Co4ZnAl5 (P4/mmm)
functional: r2SCAN
cell volume V (10 atoms): 120.5 Å³
volume per atom: 12.05 Å³

CuGaSi<sub>2</sub>O<sub>6</sub> (R3)
functional: BLYP
cell volume V (hexagonal axes): 290.6 Å³
number of atoms in the cell: 30

magnesium cadmium zinc telluride (MgCdZnTe<sub>3</sub>) (Cm)
functional: PBEsol
cell volume V: 380.5 Å³
number of formula units Z: 2

stishovite (SiO<sub>2</sub>) (P4<sub>2</sub>/mnm)
functional: r2SCAN
cell volume V: 46.75 Å³
number of atoms in the cell: 6